Simulation summary

AgAsF6 [R-3] was studied in r²SCAN, where its theoretical minimum vertical gap between the valence and conduction bands equals 2.90 eV.
Within HSE, trigonal Tl$_{3}$Cd$_{2}$MnF$_{9}$ [P$\bar{3}$m1] is found to have a theoretical minimum vertical gap between the valence and conduction bands of 3.60 eV and a theoretical energy gap including spin-orbit interaction of 3.34 eV.
monoclinic Na$_{2}$AgPaSe$_{4}$ [P2/m] was studied in r2SCAN+rVV10, where its 4d-projected electron count per Ag site in the occupied bands equals 9.9, its centroid of the occupied Ag 4d PDOS (E$_{VBM}$ = 0) equals -3.35 eV, its 6d-projected electron count per Pa site in the occupied bands equals 2.7, its 5f-projected electron count per Pa site in the occupied bands equals 1.7, its centroid of the occupied Pa 5f PDOS (E$_{VBM}$ = 0) equals -1.74 eV and its 4p-projected electron count per Se site in the occupied bands equals 4.7.
Within r²SCAN, MnAs2 [C2/m] is found to have a ⟨q$_{Bader}$⟩(Mn) of 0.77 e and a ⟨q$_{Bader}$⟩(As) of -0.38 e.
Within r2SCAN with HSE06 band edges, the $\mathrm{Pr_{Ca}}$ defect in monoclinic Ca$_{3}$HfZr$_{2}$N$_{6}$ [C2/m] (site 2a at 0 0 0, in the growth that favours it most) (remark: further charges may be stable) is found to have an E$_{form}$ at the VBM (q = +1) of -1.47 eV.
Within r²SCAN, cubic RaSrCaFeO$_{6}$ [F$\bar{4}$3m] is found to have a density of states N(E) averaged over approximately E$_{F}$ ± 0.2 eV of 0.413 states/eV per atom, an electron spin polarization in an energy window around E$_{F}$ of -99.94 % and a largest on-site spin moment of 2.386 Bohr magnetons.
Within r2SCAN with spin–orbit coupling, holes in Ge4TeSe3 [R3m] (remark: The undoped crystal's own electrons and holes change the coefficient by 10 μV/K or more up to 10¹⁸ per cm³ at 300 K, up to 10¹⁹ at 600 K and up to 10²⁰ at 900 K, and the second set's often at heavier doping and lower temperature too. Those values hang on the gap, and on giving electrons and holes the same relaxation time. r2SCAN usually makes a gap too narrow. HSE06 gives these bands a gap of 0.21 eV) is found to have a maximum PF/τ at 300 K with a Seebeck coefficient of at least 100 μV/K in magnitude of 9.9 ×10¹⁰ W/(m K² s).
Within r²SCAN, a neutral Ga vacancy in K2Ga3 [I4/mmm] (site 4e at 0 0 0.14, Ga-rich) is found to have an E$_{f}$ of 1.44 eV.
monoclinic Mg$_{5}$In [Cm] was studied in r²SCAN, where its enthalpy of formation equals -0.05 eV/atom.
Within r²SCAN, double perovskite Sr$_{2}$LuRuO$_{6}$ is found to have a density of 6.81 g/cm3, an energy above the lowest-energy combination of other phases of -43 meV per atom and a cohesive energy E$_{c}$ of 5.87 eV/atom.
tetragonal ZrTe [P4/nmm] was studied in GGA-PBEsol, where its density equals 7.616 g/cm3, its mean nearest-neighbour distance equals 2.911 angstrom, its unit-cell parameter a equals 3.759 angstrom, its lattice parameter c equals 6.752 angstrom and its Te-site bond length averaged over the 6 nearest neighbours equals 3.058 angstrom.
AgPbSbS3 [P21/c] was studied in r²SCAN, where its enthalpy of formation equals -0.39 eV/atom.
Within r2SCAN with HSE06 band edges, an Al atom occupying a Sn lattice site (Al_Sn) in BaSnSi₃O₉ [P-6c2, no. 188] (in the growth environment that most promotes this defect) (remark: further charges may be stable) is found to have an E$_{form}$ at the VBM (q = -1) of 3.25 eV.
Within r²SCAN, cubic ScZrFeCo [F$\bar{4}$3m] (remark: metallic, and in good metals electrons carry most of the heat) is found to have a ratio of bulk modulus to shear modulus of 1.71, a compressional wave velocity of 5.54 km/s, a S-wave velocity V$_{S}$ of 3.18 km/s, a mean sound velocity v$_{m}$ of 3.53 km/s, a θ$_{D}$ of 418 K and a lower limit of lattice thermal conductivity of 1.0 W/(m·K).
rhombohedral ScSiSe$_{3}$ [R$\bar{3}$] (at 600 K) was studied in r2SCAN+rVV10, where its 100 × F$_{cubic}$/F$_{harmonic}$ at classical thermal displacements equals 24, its percentage of the inverse lifetime of heat-carrying phonons due to four-phonon collisions equals 9 and its wave-like tunneling share of κ$_{L}$ in percent equals 5.
Within r²SCAN, Y4N2SeS2 [C2/m] (at 600 K) is found to have a v$_{median}$ of heat carriers along the axis of largest κ of 2.4 km/s and a median lifetime of heat-carrying phonons along the direction of highest thermal conductivity of 6.5 ps.
The $\mathrm{Se_{W}}$ defect in hexagonal W$_{3}$Te$_{2}$Se$_{4}$ [P$\bar{6}$m2] (site 1a at 0 0 0, in the growth that favours it most) was studied in r2SCAN+rVV10 with HSE06 band edges, where its E$_{form}$ at the VBM (q = +2) equals 3.08 eV, its E$_{form}$ at the VBM (q = +1) equals 3.34 eV, its E$_{form}$ at the VBM (q = 0) equals 3.80 eV, its E$_{form}$ at the VBM (q = -1) equals 4.67 eV and its E$_{form}$ at the VBM (q = -2) equals 5.54 eV.
The (310) facet of cubic ScMo [Pm$\bar{3}$m] was studied in r²SCAN (remark: perhaps lowered by a distortion), where its specific surface energy equals 1.06 J m⁻².
tetragonal Ca$_{4}$ZnO$_{5}$ [I4] was studied in HSE, where its theoretical minimum vertical gap between the valence and conduction bands equals 4.92 eV.
Within HSE, Na2NiO3 [Fddd] is found to have a theoretical minimum vertical gap between the valence and conduction bands of 2.70 eV and a theoretical energy gap including spin-orbit interaction of 2.52 eV.
ScHfZnGa [P4mm] was studied in r²SCAN, where its C$_{abs}$/V of a small sphere in water (400–700 nm) equals 14 μm²/μm³ and its C$_{abs}$/V of a small sphere in water (700–1350 nm) equals 3.1 μm²/μm³.
orthorhombic Sn$_{3}$BiAs$_{4}$ [Cmmm] was studied in r2SCAN+rVV10, where its orbital-resolved DOS at E$_{F}$ for Sn 5s (eV⁻¹ per Sn atom) equals 0.15, its orbital-resolved DOS at E$_{F}$ for Sn 5p (eV⁻¹ per Sn atom) equals 0.18, its orbital-resolved DOS at E$_{F}$ for Bi 6s (eV⁻¹ per Bi atom) equals 0.058, its orbital-resolved DOS at E$_{F}$ for Bi 6p (eV⁻¹ per Bi atom) equals 0.31, its orbital-resolved DOS at E$_{F}$ for As 4s (eV⁻¹ per As atom) equals 0.025 and its orbital-resolved DOS at E$_{F}$ for As 4p (eV⁻¹ per As atom) equals 0.34.
monoclinic ordered LaSn$_{0.25}$Ge$_{0.75}$ [Cm] was studied in SevenNet-l3i5 (machine-learned potential), where its enthalpy of formation equals -0.83 eV/atom.
trigonal AgScSe$_{2}$ [P$\bar{3}$m1] was studied in r2SCAN+rVV10, where its theoretical E$_{gap}$ equals 0.89 eV.